Simulation summary

GAM predicts that VNaO2 (P2/c) has a total magnetic moment per formula unit of 0.00 μ_B.
r2SCAN gives Bi2O2S (I4/mmm) a total magnetic moment per formula unit of 0.00 μ_B.